We ran rev-vdW-DF2 on BaCaIn2Al2Te8 (#89) and found that its computed band gap is 0.8 eV. When CsInHgSe2 (#67) is calculated with HSEsol+SOC (remark: doubtful: the gap is so narrow that the bands may be crossed or inverted), the computed band gap is 0.1 eV. When a (100) film of SrAu2Al2 (about 9 Å thick (on the ordered crystal's own axes)) is calculated with HSE06, the computed band gap is 0.0 eV. In experiments on In2O3 (Ia-3), the optical gap is 3.7 eV. When bixbyite indium oxide (#206) is calculated with GW (G0W0 from r2SCAN), the computed band gap is 2.9 eV.